DFT results

InGaSTe, sheet, two layers, turned 180°, S over a hollow | PBE+D3(BJ) (remark: doubtful) | electron affinity 3.7 eV
chalcopyrite ZnSiAs2 (110) surface, film thickness 5.9 Å | GGA-PBEsol | surface energy 0.8 J/m2
Ga2SO2(SO4)2F2 in P1 | r²SCAN+rVV10 | energy of formation -1.7 eV/atom
3R-WSe2 in R3m | GFN1-xTB (tight binding) (remark: doubtful: it relaxed to a cell whose proportions differ from the given one's by over 8%) | theoretical band gap 1.3 eV; vs experiment: WSe2 (2H): band gap = 1.2 eV (indirect, bulk, approximate)